DFT results

r²SCAN+rVV10 shifted to the HSE06 gap gives C17H12O5 (P21) a threshold energy for direct absorption of 1 per micrometer of 3.25 eV, a calculated excess of the optical onset over the energy gap of 0.01 eV, a threshold energy for direct absorption of 10 per micrometer of 3.25 eV, a coefficient of direct absorption for 589 nm light of 0.00 per μm and a η_max of an ideal 0.5 μm thick solar cell (direct transitions only) of 2.4 %.
r²SCAN shifted to the HSE06 gap predicts that barium platinum oxide (Ba4Pt3O9) (P1) has a threshold energy for direct absorption of 1 per micrometer of 3.57 eV, a calculated excess of the optical onset over the energy gap of 0.19 eV, a threshold energy for direct absorption of 10 per micrometer of 4.07 eV, a coefficient of direct absorption for 589 nm light of 0.00 per μm and a η_max of an ideal 0.5 μm thick solar cell (direct transitions only) of 1.0 %.
r²SCAN shifted to the HSE06 gap+SOC gives BrIRb2 (R-3m) a threshold energy for direct absorption of 1 per micrometer of 4.72 eV, a calculated excess of the optical onset over the energy gap of 0.14 eV, a threshold energy for direct absorption of 10 per micrometer of 5.81 eV, a coefficient of direct absorption for 589 nm light of 0.00 per μm and a η_max of an ideal 0.5 μm thick solar cell (direct transitions only) of 0.0 %.
r²SCAN shifted to the HSE06 gap+SOC gives O14Rb2Te2U3 (P-1) a threshold energy for direct absorption of 1 per micrometer of 3.73 eV, a calculated excess of the optical onset over the energy gap of 0.20 eV, a threshold energy for direct absorption of 10 per micrometer of 4.27 eV, a coefficient of direct absorption for 589 nm light of 0.00 per μm and a η_max of an ideal 0.5 μm thick solar cell (direct transitions only) of 0.5 %.
r²SCAN+rVV10 shifted to the HSE06 gap gives FrK2Br3 (P-3m1) a threshold energy for direct absorption of 1 per micrometer of 5.27 eV, a calculated excess of the optical onset over the energy gap of 0.05 eV, a threshold energy for direct absorption of 10 per micrometer of 6.29 eV, a coefficient of direct absorption for 589 nm light of 0.00 per μm and a η_max of an ideal 0.5 μm thick solar cell (direct transitions only) of 0.0 %.
r²SCAN shifted to the HSE06 gap+SOC gives rubidium potassium thallium iodide (RbK2TlI4) (P2/m) a threshold energy for direct absorption of 1 per micrometer of 3.86 eV, a calculated excess of the optical onset over the energy gap of 0.02 eV, a threshold energy for direct absorption of 10 per micrometer of 4.08 eV, a coefficient of direct absorption for 589 nm light of 0.00 per μm and a η_max of an ideal 0.5 μm thick solar cell (direct transitions only) of 0.1 %.
r²SCAN+U shifted to the HSE06 gap predicts that magnesium nickel iron oxide (Mg30NiFeO32) (P4/mmm) has a threshold energy for direct absorption of 1 per micrometer of 4.38 eV, a calculated excess of the optical onset over the energy gap of 0.86 eV, a coefficient of direct absorption for 589 nm light of 0.00 per μm and a η_max of an ideal 0.5 μm thick solar cell (direct transitions only) of 0.0 %.
r²SCAN+U shifted to the HSE06 gap predicts that Cs3K3CoF8 (C2/m) has a threshold energy for direct absorption of 1 per micrometer of 6.35 eV, a calculated excess of the optical onset over the energy gap of 2.47 eV, a threshold energy for direct absorption of 10 per micrometer of 8.17 eV, a coefficient of direct absorption for 589 nm light of 0.00 per μm and a η_max of an ideal 0.5 μm thick solar cell (direct transitions only) of 0.0 %.
r²SCAN shifted to the HSE06 gap predicts that barium lanthanum tantalum oxide (Ba3LaTa3O12) (R3m) has a threshold energy for direct absorption of 1 per micrometer of 5.01 eV, a calculated excess of the optical onset over the energy gap of 0.24 eV, a threshold energy for direct absorption of 10 per micrometer of 5.25 eV, a coefficient of direct absorption for 589 nm light of 0.00 per μm and a η_max of an ideal 0.5 μm thick solar cell (direct transitions only) of 0.0 %.
r²SCAN+rVV10 shifted to the HSE06 gap predicts that C5H11F3N2 (P-1) has a threshold energy for direct absorption of 1 per micrometer of 5.94 eV, a calculated excess of the optical onset over the energy gap of 0.05 eV, a threshold energy for direct absorption of 10 per micrometer of 6.05 eV, a coefficient of direct absorption for 589 nm light of 0.00 per μm and a η_max of an ideal 0.5 μm thick solar cell (direct transitions only) of 0.0 %.
r²SCAN shifted to the HSE06 gap gives AcLaO2Se (I4mm) a threshold energy for direct absorption of 1 per micrometer of 3.60 eV, a calculated excess of the optical onset over the energy gap of 0.13 eV, a threshold energy for direct absorption of 10 per micrometer of 3.90 eV, a coefficient of direct absorption for 589 nm light of 0.00 per μm and a η_max of an ideal 0.5 μm thick solar cell (direct transitions only) of 0.8 %.
r²SCAN+rVV10 shifted to the HSE06 gap predicts that rubidium magnesium neptunium bromide (RbMgNpBr6) (P-31c) has a threshold energy for direct absorption of 1 per micrometer of 4.79 eV, a calculated excess of the optical onset over the energy gap of 0.95 eV, a threshold energy for direct absorption of 10 per micrometer of 4.99 eV, a coefficient of direct absorption for 589 nm light of 0.00 per μm and a η_max of an ideal 0.5 μm thick solar cell (direct transitions only) of 0.0 %.
r²SCAN+U shifted to the HSE06 gap predicts that AsMg2MnO6 (P1) has a threshold energy for direct absorption of 1 per micrometer of 2.89 eV, a calculated excess of the optical onset over the energy gap of 0.08 eV, a threshold energy for direct absorption of 10 per micrometer of 3.98 eV, a coefficient of direct absorption for 589 nm light of 0.00 per μm and a η_max of an ideal 0.5 μm thick solar cell (direct transitions only) of 4.0 %.
r²SCAN shifted to the HSE06 gap gives strontium cerium hafnium oxide (Sr4CeHfO8) (P2/m) a threshold energy for direct absorption of 1 per micrometer of 4.64 eV, a calculated excess of the optical onset over the energy gap of 0.29 eV, a threshold energy for direct absorption of 10 per micrometer of 5.21 eV, a coefficient of direct absorption for 589 nm light of 0.00 per μm and a η_max of an ideal 0.5 μm thick solar cell (direct transitions only) of 0.0 %.
r²SCAN shifted to the HSE06 gap gives rubidium potassium silver fluoride (Rb3K2AgF6) (C2/m) a threshold energy for direct absorption of 1 per micrometer of 7.10 eV, a calculated excess of the optical onset over the energy gap of 1.99 eV, a threshold energy for direct absorption of 10 per micrometer of 7.61 eV, a coefficient of direct absorption for 589 nm light of 0.00 per μm and a η_max of an ideal 0.5 μm thick solar cell (direct transitions only) of 0.0 %.
r²SCAN shifted to the HSE06 gap predicts that KCu2Mg2V3O12 (C2/c) has a threshold energy for direct absorption of 1 per micrometer of 3.61 eV, a calculated excess of the optical onset over the energy gap of 0.14 eV, a threshold energy for direct absorption of 10 per micrometer of 3.67 eV, a coefficient of direct absorption for 589 nm light of 0.00 per μm and a η_max of an ideal 0.5 μm thick solar cell (direct transitions only) of 0.7 %.